Calculated properties

We ran DFT-r2SCAN on MnRhGe in No. 62 and found that its net magnetic moment μ is 1.31 μB per atom. We ran DFT-r2SCAN on CeNiGe₂ in No. 63 and found that its net magnetic moment μ is 0.00 μB per atom. We ran DFT-r2SCAN on BaCaTc2O8 in P-3m1 and found that its net magnetic moment μ is 0.00 μB per atom. We ran HSE06+D3 on chalcopyrite CdSiSb₂ and found that its net magnetic moment μ is 0.00 μB per atom. We ran r2SCAN+rVV10 on Ca₅Ge₂As₂ in No. 64 and found that its net magnetic moment μ is 0.00 μB per atom. We ran DFT-HSE06 on Rb₄RuO₄ in No. 12 and found that its net magnetic moment μ is 0.22 μB per atom. We ran DFT-r2SCAN on TlCo₃O₆ in No. 12 and found that its net magnetic moment μ is 0.00 μB per atom. When L12 Fe3Pt in Pm-3m is calculated with DFT-r2SCAN, the net magnetic moment μ is 2.35 μB per atom. Experiment gives it a saturation moment per atom of 2.2 μB (Cu3Au (L1_2) type, ordered, extrapolated to 0 K, magnetization). When CuS2 in Pa-3 is calculated with DFT-PBEsol, the net magnetic moment μ is 0.00 μB per atom. We ran DFT-r2SCAN on Hf₅FeRu₄ in No. 123 and found that its net magnetic moment μ is 0.00 μB per atom. When cubic Tl₂O₃ is calculated with r2SCAN+rVV10, the net magnetic moment μ is 0.00 μB per atom. When Cs₂RbBi₂NbV₂O₁₂ in No. 15 is calculated with DFT-PBEsol, the net magnetic moment μ is 0.00 μB per atom. We ran DFT-r2SCAN on Gd4MgRh in F-43m and found that its net magnetic moment μ is 0.62 μB per atom. We ran DFT-r2SCAN on Ni₃Zn in No. 59 and found that its net magnetic moment μ is 0.37 μB per atom. When Na₃PtO₄ in No. 13 is calculated with DFT-r2SCAN, the net magnetic moment μ is 0.00 μB per atom. When VCu in Cmmm is calculated with DFT-r2SCAN, the net magnetic moment μ is 0.00 μB per atom. When Ce₆CO₅ in No. 12 is calculated with DFT-r2SCAN, the net magnetic moment μ is 0.00 μB per atom. When Co₂MnFe₃(PO₄)₆ in No. 146 is calculated with r2SCAN+U, the net magnetic moment μ is 0.14 μB per atom. When Ca₂CoPdN in No. 123 is calculated with DFT-r2SCAN, the net magnetic moment μ is 0.00 μB per atom. We ran r2SCAN+U on Li₄MgNi₃O₈ in No. 13 and found that its net magnetic moment μ is 0.12 μB per atom. When Hf₃ZrO in No. 156 is calculated with DFT-PBEsol, the net magnetic moment μ is 0.00 μB per atom. When L21 ScCo₂Sn (+3% biaxial strain in the (001) plane, other dimensions held) is calculated with DFT-PBEsol, the net magnetic moment μ is 0.26 μB per atom. As measured, unstrained ScCo2Sn (Fm-3m) has a saturation moment per atom of 0.255 μB (at 4.2 or 5 K). We ran DFT-r2SCAN on SrZn2O3 in Cmc21 and found that its net magnetic moment μ is 0.00 μB per atom. When the Fe₂Ni (100) surface in No. 62 (10.0 Å film) is calculated with BEEF-vdW, the net magnetic moment μ is 2.02 μB per atom. We ran DFT-r2SCAN on SmNiH₄ in No. 63 (remark: 4f moments left out) and found that its net magnetic moment μ is 0.00 μB per atom. When MnAl in P4/mmm (-2.25% uniaxial strain along [001]) is calculated with MS-PBEl, the net magnetic moment μ is 1.24 μB per atom. We ran DFT-r2SCAN on KHf4Nb8C8Se8 in P3m1 and found that its net magnetic moment μ is 0.00 μB per atom. When ZnScNb₂N₅ in No. 63 is calculated with DFT-r2SCAN, the net magnetic moment μ is 0.00 μB per atom. When ZrTiZnAl in No. 99 is calculated with DFT-r2SCAN, the net magnetic moment μ is 0.26 μB per atom. When Hf₄Ni₇Ge₆ in No. 229 is calculated with DFT-r2SCAN, the net magnetic moment μ is 0.17 μB per atom. When Co3Ni3Cu in Cm is calculated with DFT-r2SCAN, the net magnetic moment μ is 1.08 μB per atom. We ran r2SCAN+rVV10 on TaV₂S₆ in No. 2 and found that its net magnetic moment μ is 0.32 μB per atom.